First-principles data

[AM05] CuCdMg [P4/nmm, No. 129]: unit cell volume (6 atoms) = 101.8 Å³
[PBEsol] cubic Laves phase Pt2Nd: unit cell volume = 456.0 Å³, number of atoms in the cell = 24
[SG4] LaSi2TaO8 [I-4m2, No. 119]: unit cell volume = 281.6 Å³, number of atoms in the cell = 24
[PBEsol] In3Sc4N7 [I4mm, No. 107]: unit cell volume = 330.8 Å³, number of atoms in the cell = 28
[PBEsol] LuH3O3 [P63]: unit cell volume (Z = 2) = 112.0 Å³
[r2SCAN] Li2Si3O7 [C2, No. 5]: unit cell volume (24 atoms) = 302.6 Å³
[r2SCAN] PtAsP [P21/c, No. 14]: unit cell volume = 208.1 Å³, number of formula units Z = 4, volume per atom = 17.34 Å³
[HSE06] Fr2AsP2 [Fmmm, No. 69]: unit cell volume (40 atoms) = 1594 Å³
[r2SCAN+rVV10] Ba4SbIBr2 [P2/m]: unit cell volume = 314.6 Å³, number of formula units Z = 1
[r2SCAN+rVV10] MoPtAg2Te6 [P21/m, No. 11]: unit cell volume (20 atoms) = 526.8 Å³
[revPBE] Li2Na2Se3S [P3m1, No. 156]: unit cell volume = 189.6 Å³, number of formula units Z = 1, volume per atom = 23.70 Å³
[HSEsol] double perovskite CuBiCs2Cl6 [Fm-3m, No. 225]: unit cell volume (Z = 4) = 1123 Å³
[HSE06] Cd2SnO4 [Pbam]: unit cell volume (Z = 2) = 177.2 Å³
[r2SCAN] Hf5In [P4/mmm]: unit cell volume (6 atoms) = 132.7 Å³, volume per atom = 22.12 Å³
[r2SCAN+D3(BJ)] SiO2 [P-3m1, No. 164]: unit cell volume = 28.03 Å³, number of formula units Z = 1
[LDA] Zn2MgO3 [P3m1, No. 156]: unit cell volume = 68.33 Å³, number of formula units Z = 1
[r2SCAN] Rh2SrSi9 [C2/c, No. 15]: unit cell volume (48 atoms) = 821.3 Å³
[MACE-MPA-0 (machine-learned potential)] YTi2Ru3 [P4/mmm]: unit cell volume = 98.04 Å³, number of atoms in the cell = 6
[PBEsol] Mg4SSeTe2 [P1, No. 1]: unit cell volume = 455.3 Å³, number of formula units Z = 2
[PBE] Al2Mo [P4/mmm, No. 123]: unit cell volume = 57.49 Å³, number of formula units Z = 1
[revTPSS] SnMg4SiO8 [P3m1, No. 156]: unit cell volume = 159.7 Å³, number of formula units Z = 1
[r2SCAN+rVV10] Nb12TiSe25 [Pm, No. 6]: unit cell volume = 1784 Å³, number of formula units Z = 2
[PBEsol] NbSbS [Immm]: unit cell volume (Z = 4) = 235.7 Å³
[r2SCAN] AgRbF4 [I4/mcm, No. 140]: unit cell volume = 438.7 Å³, number of atoms in the cell = 24